When Ca4Ba2SeTe5 [C2/m] is calculated with PET-OMAD-S+D3(BJ) (machine-learned potential), the conventional cell volume (24 atoms) is 770.1 Å³ and the volume per atom is 32.09 Å³.
When Hf2GeSiO8 [I-4] is calculated with DFT (PBEsol), the conventional cell volume is 237.6 Å³ and the number of atoms in the cell is 24.
We ran r²SCAN+rVV10 on Mg5Be7As8 [P-42m] and found that its conventional cell volume is 371.0 Å³ and its number of atoms in the cell is 20.
When ZnAl2SiN4 [Pm] is calculated with MS1, the conventional cell volume is 83.59 Å³ and the number of atoms in the cell is 8.
We ran HSEsol on Al4Ni5W [P4/mmm] and found that its conventional cell volume (Z = 1) is 116.8 Å³ and its volume per atom is 11.68 Å³.
When AgNdTe2 [P21212] is calculated with DFT (r2SCAN), the conventional cell volume is 764.9 Å³ and the number of formula units Z is 6.
We ran PBE+D3(BJ) on GaHgS2 [P-6m2] and found that its conventional cell volume (Z = 2) is 200.4 Å³ and its volume per atom is 25.05 Å³.
When Ti2CaO4 [Cmcm] is calculated with DFT (PBE), the conventional cell volume is 305.5 Å³ and the number of atoms in the cell is 28.